In experiments on KCuCl3 (P21/c), the density is 2.86 g/cm³ (monoclinic). We ran r2SCAN+rVV10 on sanguite (KCuCl$_3$) (space group P2$_1$/c, monoclinic) and found that its energy above hull (E$_{hull}$) is 22 meV/atom, its E$_{coh}$ is 3.20 eV/atom and its density is 2.85 g/cm3.
When cubic GaP(110) on a tetragonal PdS(110) substrate is calculated with r2SCAN+rVV10, the work of separation is 0.96 J/m^2, the minimum distance across the interface d$_{min}$ is 2.11 angstrom and the interfacial dipole is -0.71 eV.